{"formula": "keatite SiO2", "case": "(101) face, outermost layer SiO, subsurface O", "xc": "DFT-r2SCAN", "computed gap at face [eV]": 2.14}
{"formula": "YZnAsO", "sg": "P4/nmm, #129", "case": "(101) face, outermost layer As, subsurface ZnO", "xc": "DFT-r2SCAN", "computed gap at face [eV]": 1.32}
{"formula": "CuHg2AlTe4", "sg": "Pmn2_1, #31", "case": "(110) face, outermost layer Al, subsurface Te", "xc": "r2SCAN+rVV10", "computed gap at face [eV]": 0.52}
{"formula": "InCrO4F", "sg": "C2/m, #12", "case": "(20-1) face, outermost layer O, subsurface F", "xc": "DFT-r2SCAN", "computed gap at face [eV]": 2.57}
{"formula": "Y2Ru2O7 pyrochlore", "case": "(100) face, outermost layer half a plane of Y2Ru2, subsurface O", "xc": "DFT-r2SCAN", "computed gap at face [eV]": 0.13}
{"formula": "tetragonal perovskite SrHfO3", "case": "(100) face, outermost layer O, subsurface SrHfO", "xc": "DFT-r2SCAN", "computed gap at face [eV]": 4.43}
{"formula": "BaLa2S4", "sg": "Pnma, #62", "case": "(100) face, outermost layer Ba, subsurface S", "xc": "r2SCAN+rVV10", "computed gap at face [eV]": 2.20}
{"formula": "C14H9CuNO5", "sg": "P2_1, #4", "case": "(10-1) face, outermost layer CuO2H2, subsurface C2H", "xc": "r2SCAN+rVV10", "computed gap at face [eV]": 1.14}
{"formula": "Ba2CaB6O12", "sg": "R-3c, #167", "case": "(10-14) face, outermost layer O (out of BaO), subsurface Ba (out of BaO) and B", "xc": "DFT-r2SCAN", "computed gap at face [eV]": 4.72}
{"formula": "Ag(NH3)Br", "sg": "P2_1/m, #11", "case": "(100) face, outermost layer Br, subsurface 2 H", "xc": "r2SCAN+rVV10", "computed gap at face [eV]": 2.67}